Task: estimate the r2SCAN+rVV10 result for MoWTeSe2S (#156).
Answer: absorption cross section per particle volume (C_abs/V) for a small sphere immersed in water, 400 to 700 nm 5.9 μm²/μm³ and absorption cross section per particle volume (C_abs/V) for a small sphere immersed in water, 700 to 1350 nm 0.71 μm²/μm³